First-principles data

| crystal | symmetry | functional | Fermi velocity [10⁵ m/s] |
|---|---|---|---|
| Pr$_{3}$Os$_{4}$Ge$_{13}$ | Pm$\bar{3}$n | DFT (r2SCAN) | 2.44 |